DFT results

When RbMg4Mn6O15 (Im-3m) is calculated with r2SCAN meta-GGA, the energy above hull is 0.0 meV/atom, the cohesive energy is 5.07 eV/atom, the states at Fermi level is 0.05 per eV per atom, the unenhanced Sommerfeld coefficient is 3.1 mJ/(mol K²) and the density is 4.42 g/cm³.
When B19 PtV (ε_[001] = +1.5%, uniaxial) is calculated with PBEsol+DMFT, the electronic heat capacity coefficient γ is 6.632 mJ/(mol K²).
When Cu6PtPdBa2 (R-3m, no. 166) is calculated with r2SCAN meta-GGA, the energy above hull is 96 meV/atom, the cohesive energy is 3.92 eV/atom, the states at Fermi level is 0.09 per eV per atom, the unenhanced Sommerfeld coefficient is 2.0 mJ/(mol K²), the density is 7.91 g/cm³ and the formation energy with spin-orbit coupling is -0.196 eV/atom.
When Al9Rh2Y (I41/amd, no. 141) is calculated with r2SCAN meta-GGA, the energy above hull is 64 meV/atom, the cohesive energy is 4.53 eV/atom, the states at Fermi level is 0.33 per eV per atom, the unenhanced Sommerfeld coefficient is 9.2 mJ/(mol K²) and the density is 4.57 g/cm³.
When MoSi (P213, no. 198) is calculated with PBEsol+DMFT, the electronic heat capacity coefficient γ is 3.662 mJ/(mol K²).
When Ga5CrHf (P4/mmm, no. 123) is calculated with r2SCAN meta-GGA, the energy above hull is 57 meV/atom, the cohesive energy is 3.66 eV/atom, the states at Fermi level is 0.31 per eV per atom, the unenhanced Sommerfeld coefficient is 5.11 mJ/(mol K²), the density is 8.22 g/cm³ and the formation energy with spin-orbit coupling is -0.227 eV/atom.
When Zn6Au2Ti (C2/m, no. 12) is calculated with r2SCAN meta-GGA, the energy above hull is 69 meV/atom, the cohesive energy is 2.43 eV/atom, the states at Fermi level is 0.31 per eV per atom, the unenhanced Sommerfeld coefficient is 6.57 mJ/(mol K²), the density is 9.92 g/cm³ and the formation energy with spin-orbit coupling is -0.181 eV/atom.
When beta-FeB is calculated with r2SCAN meta-GGA, the energy above hull is 20 meV/atom, the states at Fermi level is 0.42 per eV per atom, the unenhanced Sommerfeld coefficient is 1.98 mJ/(mol K²) and the density is 6.81 g/cm³. When FeB (Pnma) is measured, the Sommerfeld coefficient is 10.33 mJ/(mol K²) and the density is 6.75 g/cm³.
We ran PBEsol+DMFT on Fe5CoNi2 (I4/mmm) (-2% biaxial strain in the (001) plane) and found that its electronic heat capacity coefficient γ is 145.68 mJ/(mol K²).
We ran r2SCAN meta-GGA on DyMg3 (Fm-3m) and found that its energy above hull is 0.0 meV/atom, its states at Fermi level is 0.46 per eV per atom, its unenhanced Sommerfeld coefficient is 4.28 mJ/(mol K²) and its density is 4.04 g/cm³.
When CuMg2 (I4/mcm, no. 140) is calculated with r2SCAN meta-GGA, the energy above hull is 8 meV/atom, the cohesive energy is 2.53 eV/atom, the states at Fermi level is 0.33 per eV per atom, the unenhanced Sommerfeld coefficient is 2.34 mJ/(mol K²) and the density is 3.49 g/cm³.
We ran r2SCAN meta-GGA on GaZn11Sc (C2/m, no. 12) and found that its energy above hull is 26 meV/atom, its cohesive energy is 1.91 eV/atom, its states at Fermi level is 0.23 per eV per atom, its unenhanced Sommerfeld coefficient is 6.9 mJ/(mol K²) and its density is 7.15 g/cm³.
When HfLa6O12 (R-3, no. 148) is calculated with r2SCAN meta-GGA, the energy above hull is 96 meV/atom, the cohesive energy is 6.83 eV/atom, the states at Fermi level is 0.47 per eV per atom, the unenhanced Sommerfeld coefficient is 21.3 mJ/(mol K²), the density is 6.45 g/cm³ and the formation energy with spin-orbit coupling is -3.464 eV/atom.
We ran r2SCAN+rVV10 on AgGe3Te4 (Pm) and found that its energy above hull is 27 meV/atom, its cohesive energy is 3.21 eV/atom, its states at Fermi level is 0.34 per eV per atom, its unenhanced Sommerfeld coefficient is 6.48 mJ/(mol K²), its density is 6.75 g/cm³ and its formation energy with spin-orbit coupling is -0.036 eV/atom.
When WMo2La3N6 (C2/m, no. 12) is calculated with PBEsol+DMFT, the electronic heat capacity coefficient γ is 11.14 mJ/(mol K²).
We ran PBEsol+DMFT on CoHf2N (Cmcm, no. 63) (ε_[010] = -1.6%, uniaxial) and found that its electronic heat capacity coefficient γ is 7.868 mJ/(mol K²).